DFT results

orthorhombic BaGe$_2$ (space group Pnma, no. 62) was studied in r2SCAN, where its elastic stiffness constant C$_{11}$ equals 42.0 GPa, its elastic stiffness constant C$_{12}$ equals 21.6 GPa, its elastic stiffness constant C$_{13}$ equals 22.0 GPa, its elastic stiffness constant C$_{22}$ equals 63.3 GPa, its elastic stiffness constant C$_{23}$ equals 19.8 GPa and its elastic stiffness constant C$_{33}$ equals 58.8 GPa.

monoclinic Zr$_2$Sn$_3$ (space group C2/m, no. 12) was studied in r2SCAN, where its mean atomic volume equals 23.1 Å3/atom.

orthorhombic Sr$_2$Au$_3$ (space group Immm, no. 71) was studied in r2SCAN, where its average Bader charge of Sr equals 1.40 e and its average Bader charge of Au equals -0.93 e.

hexagonal Ti$_3$Se$_4$(10$\bar{1}$0) deposited on cubic PbSe(110) was studied in r2SCAN+rVV10, where its shortest nearest-neighbour distance across the interface equals 2.49 Å.

Within B3LYP, CsCl-type CsAu (space group Pm$\bar{3}$m, no. 221) is found to have a formation energy per atom of -0.60 eV atom⁻¹.

Within PBEsol, a neutral gallium-on-indium antisite (Ga$_{In}$) (site 2 of 2) in tetragonal ordered In$_{0.375}$Ga$_{0.125}$Al$_{0.5}$N (space group P$\bar{4}$, no. 81) (32-atom cell, from the pure elements) is found to have a formation enthalpy of -1.06 eV.

The 121Sb Mössbauer spectrum of Sr3SbBO3 (space group P63/mmc) was studied in r2SCAN, where its δ(Sb) relative to InSb equals 1.76 mm/s, its Sb Mössbauer quadrupole coupling constant e²qQ equals 0.68 mm/s, its EFG tensor eigenvalue V$_{zz}$ for Sb equals -1.56 ×10²¹ V/m² and its asymmetry parameter of the electric field gradient at Sb equals 0.00.

P-type conduction in rhombohedral TlTmSe$_2$ (space group R$\bar{3}$m, no. 166) was studied in r2SCAN + spin-orbit coupling, where its peak thermoelectric power factor per relaxation time at 300 K equals 2.5 ×10¹⁰ W/(m K² s), its peak thermoelectric power factor per relaxation time at 600 K equals 6.8 ×10¹⁰ W/(m K² s) and its peak thermoelectric power factor per relaxation time at 900 K equals 12 ×10¹⁰ W/(m K² s).